Compound, Symmetry, System, Method, Remark, Formation energy from the elements [eV/atom]
potassium aluminium sulfate, "C2/m, #12", -, DFT-r2SCAN, -, -2.06
BaSrCuGe3, "Fmmm, #69", -, DFT-r2SCAN, -, -0.59
YCrF6, R-3, -, DFT-r2SCAN, -, -3.75
ordered BeSiP1.5As0.5, "Pm, #6", P1 order with 50% unlike pairs, PET-OMat-S+D3(BJ) (machine-learned potential), -, -0.26
Gd4SnPTe2, "Imma, #74", C2/m order with 46% unlike pairs, DFT-r2SCAN, -, -1.47
Ca2Pd3Ge, "R-3m, #166", -, DFT-r2SCAN, -, -0.81
CuInZrTeSe2, "Cmcm, #63", -, r2SCAN+rVV10, -, -0.82
Sr2PtTiO6, I4/m, -, DFT-r2SCAN, -, -2.59
Hf3S3SeTe2, "P31m, #157", -, DFT (LDA), -, -1.33
Li3S2, R-3, -, DFT-r2SCAN, -, -1.24
BaMn2Sb2, "I4/mmm, #139", -, revPBE+D3, D3 may have made this false, -0.58
perovskite rubidium cobalt trifluoride, -, -, B3LYP, -, -2.76
Sr7Ag2O12, R32, -, DFT-r2SCAN, -, -2.02
CaPdAs, "Pnma, #62", -, DFT-r2SCAN, -, -1.04
Na2InBiI6, "R3, #146", -, DFT-r2SCAN, -, -1.03
Mg2Pd3Al, "P-3m1, #164", -, DFT-r2SCAN, -, -0.80